Formula & Space group & Functional & Magnetic moment per formula unit [μB] \\
\hline
ZnNiTiO(PO4)2 & Pnma & r2SCAN+U & 2.00 \\